Simulation summary

Compound; Symmetry; Functional; Result
Ga6PN5; Cm; PBEsol; "cell volume 302.5 Å³; number of formula units Z 2"
Al1 La1 S1 Se1; Pm; PET-OMAD-S (machine-learned potential); cell volume (Z = 1) 92.67 Å³
Br1 F2 N1 Y2; P-6m2; PET-MAD-S 1.6 (machine-learned potential); "cell volume (12 atoms) 213.1 Å³; volume per atom 17.76 Å³"
delafossite YCuO2; R-3m; HSE06; "cell volume (hexagonal axes) 183.9 Å³; number of atoms in the cell 12"
Cu1 F6 Na3; Ia-3; r2SCAN+U; "cell volume 1026 Å³; number of formula units Z 8"
ordered Mg0.5Zn0.5O; P3m1; PBEsol; cell volume (4 atoms) 47.43 Å³
Ag1 Ge2 Rb1; P4/mmm; AM05; "cell volume 196.5 Å³; number of atoms in the cell 4"
Na3AsS4; P-43m; SevenNet-l3i5 (machine-learned potential); "cell volume 334.8 Å³; number of formula units Z 1; volume per atom 41.84 Å³"
Ge1 Ni2 Sr1; R-3m; PET-OMat-S (machine-learned potential); cell volume (hexagonal axes, 12 atoms) 232.7 Å³
Y2TeO6; R-3; PBEsol; cell volume (hexagonal axes, Z = 3) 458.6 Å³
calcium fluorotitanate; C2/m; LDA; cell volume (Z = 2) 265.9 Å³
Ca1 Cd2 P2; P-3m1; PBEsol; cell volume (5 atoms) 108.5 Å³
As1 B5 N3 P1; Imm2; mBEEF; "cell volume 165.5 Å³; number of formula units Z 2"
Si5 Sn1; I-4m2; PBEsol; cell volume (12 atoms) 265.7 Å³
B3 beryllium selenide; -; r2SCAN+rVV10; "cell volume 137.3 Å³; number of formula units Z 4"
Ag1 Ga3 Sr1; Fmm2; MACE-MPA-0 (machine-learned potential); "cell volume 442.5 Å³; number of atoms in the cell 20; volume per atom 22.12 Å³"
K3MoCl6; Fm-3m; MACE-MPA-0 (machine-learned potential); "cell volume 1275 Å³; number of formula units Z 4"
Cu1 Zr1; Cm; PBEsol; "cell volume 269.9 Å³; number of atoms in the cell 16"
vacancy-ordered double perovskite rubidium hexabromopalladate(IV); -; r2SCAN+D3(BJ); cell volume (Z = 4) 1106 Å³
InGa2Al2As5; Cm; r2SCAN; "cell volume 476.9 Å³; number of formula units Z 2"
cesium bisulfide; P2_1/m; MACE-MPA-0 (machine-learned potential); cell volume (Z = 2) 186.6 Å³
Tc2As3P5; P1; HSE06; "cell volume 168.7 Å³; number of formula units Z 1"
β-Ga2O3; C2/m; PBEsol; "cell volume 211.6 Å³; number of formula units Z 4; volume per atom 10.58 Å³"
C1 Co3 Sc1; Pm-3m; MACE-MPA-0 (machine-learned potential); "cell volume 54.49 Å³; number of formula units Z 1; volume per atom 10.90 Å³"
P1 Se1 Ti1; Immm; r2SCAN; "cell volume 199.8 Å³; number of formula units Z 4"
Mn1 O6 Pb2 Te1; I4/mmm; PBE+U; "cell volume 274.6 Å³; number of formula units Z 2"
sodium hexachloroplumbate(IV); R-3; r2SCAN+rVV10; cell volume (hexagonal axes, Z = 3) 700.9 Å³
Bi1 Ca4 O14 Sb3; C2/m; SOGGA11; cell volume (Z = 2) 605.1 Å³
Au1 Ca1 Co1 P1; P4/nmm; r2SCAN; "cell volume 144.6 Å³; number of atoms in the cell 8; volume per atom 18.08 Å³"
Ir1 Rh5 Ti2; I4/mmm; optPBE-vdW; "cell volume (Z = 2) 230.5 Å³; volume per atom 14.41 Å³"
Al1 B6 Mg2; Cmmm; PET-OMAD-S (machine-learned potential); "cell volume 163.3 Å³; number of formula units Z 2"
Ga2 N1 P1; Pmc2_1; PET-MAD-S 1.6 (machine-learned potential); "cell volume 123.1 Å³; number of formula units Z 2"